At the r²SCAN level, Zn$_{2}$SnO$_{4}$ (No. 91) shows a cell volume V (28 atoms) of 324.2 Å³.
According to HSE, KHCl$_{2}$ (No. 166) has a unit-cell volume (hexagonal axes) of 377.5 Å³, a number of formula units Z of 3 and a volume per atom of 31.46 Å³.
At the r²SCAN level, ThRu$_{4}$P$_{12}$ (No. 204) shows a volume of the unit cell (Z = 2) of 526.3 Å³.
According to r²SCAN, Ti$_{2}$P$_{2}$O$_{9}$ (No. 14) has a unit-cell volume of 785.6 Å³ and a number of atoms in the cell of 52.
At the r2SCAN+rVV10 level, RbNa$_{2}$In(PO$_{4}$)$_{2}$ (No. 147) shows a unit cell volume (14 atoms) of 181.7 Å³.
At the GGA-PBE level, NbBeB (P63/mmc) shows a unit cell volume (Z = 2) of 60.60 Å³ and a volume per atom of 10.10 Å³.
At the r²SCAN level, Ti3Rh4 (R-3) shows a volume of the unit cell (hexagonal axes) of 612.4 Å³ and a number of atoms in the cell of 42.
At the HSE level, K$_{3}$Ag$_{2}$AuAs$_{2}$ (No. 1) shows a conventional cell volume of 454.9 Å³, a number of atoms in the cell of 16 and a volume per atom of 28.43 Å³.
According to GGA-PBEsol, K2CdCl4 (I4/mmm) has a cell volume V (Z = 2) of 413.0 Å³.
At the r²SCAN level, Ti$_{2}$CrAg (No. 123) shows a cell volume (Z = 1) of 61.80 Å³ and a volume per atom of 15.45 Å³.
At the Vashishta (force field) level, coesite (SiO$_{2}$) shows a volume of the conventional unit cell of 566.6 Å³, a number of atoms in the cell of 48 and a volume per atom of 11.80 Å³.
According to r2SCAN+U, TlNpPuO$_{6}$ (No. 12) has a cell volume V (36 atoms) of 694.4 Å³.
According to GGA-PBEsol, TaIrCoAl (No. 99) has a unit-cell volume (4 atoms) of 54.08 Å³ and a volume per atom of 13.52 Å³.
At the DFT-LDA level, CuAu-ordered Ga2AsSb (P-4m2) shows a volume of the unit cell of 99.82 Å³ and a number of formula units Z of 1.
According to r2SCAN+rVV10, SrMg$_{2}$Ag$_{4}$ (No. 139) has a cell volume V (Z = 2) of 292.6 Å³ and a volume per atom of 20.90 Å³.
At the r²SCAN level, ZnCdN$_{12}$ (No. 1) shows a unit-cell volume of 210.9 Å³ and a number of atoms in the cell of 14.
According to GGA-PBEsol, La$_{2}$CuSi$_{3}$ (No. 187) has a unit-cell volume (Z = 1) of 124.3 Å³ and a volume per atom of 20.71 Å³.
At the r²SCAN level, Ag$_{2}$NiSn (No. 156) shows a cell volume (Z = 1) of 70.15 Å³ and a volume per atom of 17.54 Å³.
At the revTPSS level, W$_{2}$RuNi (No. 123) shows a unit cell volume of 54.44 Å³ and a number of atoms in the cell of 4.
At the RPBE level, MgZn4Se2Te3 (I-4m2) shows a unit cell volume (20 atoms) of 593.5 Å³.
At the GGA-PBEsol level, Ge$_{3}$C (No. 115) shows a unit cell volume (Z = 2) of 134.9 Å³.
According to PET-OMAD-S (machine-learned potential), MgSnO$_{3}$ (No. 155) has a cell volume (hexagonal axes, Z = 6) of 339.4 Å³ and a volume per atom of 11.31 Å³.
According to r²SCAN, Co$_{2}$PtCu (No. 166) has a unit cell volume (hexagonal axes, 144 atoms) of 1757 Å³.
According to GGA-PBEsol, Hg$_{3}$CdSe$_{2}$Te$_{2}$ (No. 25) has a unit cell volume of 251.9 Å³ and a number of formula units Z of 1.
According to HSE, TiV$_{4}$W (No. 216) has a unit-cell volume of 337.8 Å³ and a number of atoms in the cell of 24.
According to HSE, SbTe (No. 225) has a unit-cell volume (Z = 4) of 243.6 Å³.
According to HSE, Cu$_{2}$Ga$_{4}$Te$_{7}$ (No. 5) has a cell volume of 761.0 Å³ and a number of atoms in the cell of 26.
According to rigid-ion Morse (force field), BaCa$_{2}$ZnO$_{4}$ (No. 65) has a cell volume of 220.7 Å³ and a number of atoms in the cell of 16.
According to GGA-PBE, HfSiCSn (No. 156) has a volume of the unit cell of 76.91 Å³ and a number of atoms in the cell of 4.
At the GGA-PBEsol level, M'-YTaO$_{4}$ (No. 13) shows a unit cell volume (12 atoms) of 145.0 Å³.
At the r²SCAN level, Ti$_{2}$Fe$_{4}$GaAl (No. 123) shows a volume of the conventional unit cell of 98.88 Å³, a number of atoms in the cell of 8 and a volume per atom of 12.36 Å³.
According to SCAN+rVV10, Hg$_{2}$Al (No. 65) (remark: doubtful: it relaxed to a cell whose proportions differ from the given one's by over 8%) has a volume of the conventional unit cell (Z = 4) of 260.9 Å³.